Computed values

Compound; Space group; Method; Color coordinate L*; CIELAB a*; CIELAB yellow-blue coordinate b*; Chroma (C*_ab)
Sc2TaRu3; P4/mmm, tetragonal; r2SCAN; 76; 4; 1; 4
Ta3V8Sn; P3m1, trigonal; r2SCAN; 81; 1; 0.00; 1
YPt3Sn; I4mm; r2SCAN; 79; -3; 3; 4
InSn2Bi; I4/mmm, tetragonal; r2SCAN+rVV10; 95; 0.00; 0.00; 0.00
Ca3ScSe4; P4/mmm, tetragonal; r2SCAN; 42; -3; -13; 13
Ca3NiPt8; R-3m, rhombohedral; r2SCAN; 83; -1; 8; 8
Sc2PtGa8; P4/mmm, tetragonal; r2SCAN; 83; 0.00; 0.00; 0.00
MgTiIrCu; F-43m, cubic; r2SCAN; 76; 0.00; 6; 6
BaMgGa2Al2; P-3m1, trigonal; r2SCAN; 81; -1; -1; 2
FeNi2Rh5; I4/mmm; r2SCAN; 89; 0.00; 2; 2
ordered Zr0.25Ti0.75Au; P4mm, tetragonal; r2SCAN; 80; -1; 6; 6
AgAu2Zn; Immm; r2SCAN; 88; 3; 12; 12
ScPt4ZnGa2; P4/mmm, tetragonal; r2SCAN; 76; 0.00; 3; 3
Ca3Rh2Sb3; Cmcm; r2SCAN; 71; 2; 7; 7
Sc4CPSe2; P2/m, monoclinic; r2SCAN; 68; -3; 2; 3
Y8IrGa2; C2/m; r2SCAN; 77; 2; 5; 5